{"compound": "trigonal LiZn2ScS4", "space_group": "P3m1", "method": "r2SCAN meta-GGA", "unit cell volume [Å³]": 157.4, "number of atoms in the cell": 8, "volume per atom [Å³]": 19.68}
{"compound": "orthorhombic Zr3As2", "space_group": "Pnma", "method": "r2SCAN meta-GGA", "unit cell volume [Å³]": 404.2, "number of atoms in the cell": 20, "volume per atom [Å³]": 20.21}
{"compound": "rhombohedral WNi3", "space_group": "R-3m", "method": "DFT (PBEsol)", "unit cell volume (hexagonal axes) [Å³]": 139.9, "number of atoms in the cell": 12, "volume per atom [Å³]": 11.66}
{"compound": "tetragonal CdZnTe2", "space_group": "P-4m2", "method": "r2SCAN meta-GGA", "unit cell volume [Å³]": 126.2, "number of formula units Z": 1, "volume per atom [Å³]": 31.55}
{"compound": "monoclinic MnFeF5", "space_group": "C2/c", "method": "PBE+U", "unit cell volume [Å³]": 384.2, "number of atoms in the cell": 28}
{"compound": "orthorhombic iron digermanide (FeGe2)", "space_group": "Fmmm", "method": "DFT (PBEsol)", "unit cell volume (Z = 8) [Å³]": 331.6}
{"compound": "orthorhombic BaCo2O4", "space_group": "Pmmn", "method": "r2SCAN+U", "unit cell volume [Å³]": 345.2, "number of formula units Z": 4}
{"compound": "monoclinic vanadium monoxide (VO)", "space_group": "C2/m", "method": "r2SCAN+U", "unit cell volume [Å³]": 200.0, "number of formula units Z": 10}
{"compound": "NaZn13", "space_group": "Fm-3c", "method": "DFT (PBEsol)", "unit cell volume [Å³]": 1745, "number of formula units Z": 8}
{"compound": "rhombohedral tin disulfide (SnS2)", "space_group": "R-3m", "method": "BEEF-vdW", "unit cell volume (hexagonal axes) [Å³]": 689.3, "number of formula units Z": 9, "volume per atom [Å³]": 25.53}
{"compound": "hexagonal cadmium sulfide (CdS)", "space_group": "P6_3/mmc", "method": "DFT (PBE)", "unit cell volume [Å³]": 84.71, "number of atoms in the cell": 4}
{"compound": "hexagonal Mg3Y3RhCuZn", "space_group": "P-62c", "method": "PET-MAD-S 1.6 (machine-learned potential)", "unit cell volume [Å³]": 385.4, "number of formula units Z": 2}
{"compound": "monoclinic AgHgPSe4", "space_group": "Pc", "method": "DFT (PBEsol)", "unit cell volume [Å³]": 336.8, "number of atoms in the cell": 14}
{"compound": "tetragonal LiTi2Al3", "space_group": "P4/mmm", "method": "r2SCAN meta-GGA", "unit cell volume [Å³]": 93.84, "number of formula units Z": 1, "volume per atom [Å³]": 15.64}
{"compound": "orthorhombic ScSbTe3", "space_group": "Pnma", "method": "r2SCAN+rVV10", "unit cell volume (20 atoms) [Å³]": 651.6, "volume per atom [Å³]": 32.58}
{"compound": "orthorhombic MgHg2Se2Te", "space_group": "Imm2", "method": "DFT (PBEsol)", "unit cell volume (Z = 2) [Å³]": 359.2, "volume per atom [Å³]": 29.93}
{"compound": "NaCl-type sodium bromide", "method": "DFT (PBEsol)", "unit cell volume (8 atoms) [Å³]": 208.4}
{"compound": "cubic SmCd4In", "space_group": "F-43m", "method": "r2SCAN meta-GGA", "unit cell volume (24 atoms) [Å³]": 580.6}
{"compound": "tetragonal Co2Ag", "space_group": "I4/mcm", "method": "DFT (PBEsol)", "unit cell volume (Z = 4) [Å³]": 166.4}
{"compound": "tetragonal RbCmSe4", "space_group": "P4/nbm", "method": "r2SCAN+rVV10", "unit cell volume (12 atoms) [Å³]": 340.9}
{"compound": "TiNb3N4", "space_group": "Pm-3m", "method": "r2SCAN meta-GGA", "unit cell volume [Å³]": 83.68, "number of formula units Z": 1}
{"compound": "orthorhombic Sr2CaNAs", "space_group": "Imma", "method": "BLYP+D3", "unit cell volume (Z = 4) [Å³]": 497.9}
{"compound": "LiAu2Al", "space_group": "Fm-3m", "method": "DFT (PBEsol)", "unit cell volume (16 atoms) [Å³]": 242.3}
{"compound": "cubic LiMnNi2", "space_group": "Fm-3m", "method": "r2SCAN meta-GGA", "unit cell volume (Z = 4) [Å³]": 182.7, "volume per atom [Å³]": 11.42}
{"compound": "trigonal ScInCr2O8", "space_group": "P-3m1", "method": "r2SCAN meta-GGA", "unit cell volume [Å³]": 191.4, "number of atoms in the cell": 12, "volume per atom [Å³]": 15.95}
{"compound": "tetragonal KNi4BeAs2", "space_group": "P4/mmm", "method": "DFT (PBEsol)", "unit cell volume (8 atoms) [Å³]": 124.9}
{"compound": "rhombohedral CdPbBr6", "space_group": "R-3", "method": "DFT (PBEsol)", "unit cell volume (hexagonal axes, 24 atoms) [Å³]": 724.2, "volume per atom [Å³]": 30.17}
{"compound": "C10F8", "space_group": "P21/c", "method": "r2SCAN+D3(BJ)", "remark": "doubtful: two programs disagree under rVV10", "unit cell volume [Å³]": 433.4, "number of formula units Z": 2, "volume per atom [Å³]": 12.04}
{"compound": "hexagonal MnRuP", "space_group": "P-62m", "method": "DFT (PBE)", "unit cell volume (Z = 3) [Å³]": 118.8, "volume per atom [Å³]": 13.20}
{"compound": "orthorhombic Ag3CuAu2In2", "space_group": "Pmm2", "method": "optB88-vdW", "unit cell volume (8 atoms) [Å³]": 149.1}
{"compound": "triclinic Cs4CuO4", "space_group": "P-1", "method": "r2SCAN meta-GGA", "unit cell volume [Å³]": 442.8, "number of formula units Z": 2}
{"compound": "orthorhombic MgMn2SeTe2", "space_group": "Immm", "method": "DFT (PBEsol)", "remark": "not the ground state", "unit cell volume [Å³]": 265.4, "number of atoms in the cell": 12, "volume per atom [Å³]": 22.12}